* Cr3SeI4Cl3 in P3m1: r2SCAN+U+rVV10 Cl 3p orbital occupancy per atom 5.4, barycentre of the filled part of the Cl 3p band referenced to the valence band edge E_v -3.48 eV
* Fe2Ir3 in R-3m: DFT-r2SCAN Fe 3d orbital occupancy per atom 6.6, occupied Fe 3d band centre relative to E_F -3.21 eV, Ir 5d orbital occupancy per atom 8.0, occupied Ir 5d band centre relative to E_F -3.63 eV